First-principles data

IrLa₂Ca₂ in P4/mmm by HSE06 => unit-cell volume 186.0 Å³, number of atoms in the cell 5, volume per atom 37.20 Å³
AgAlTe2 in I-42d by PET-OMat-S (machine-learned potential) => unit cell volume 503.5 Å³, number of atoms in the cell 16
AuKC in Cmcm by r²SCAN => conventional cell volume (48 atoms) 1184 Å³, volume per atom 24.66 Å³
Cd2TiSnO6 in R3 by MACE-MPA-0 (machine-learned potential) => conventional cell volume (hexagonal axes, 30 atoms) 387.4 Å³, volume per atom 12.91 Å³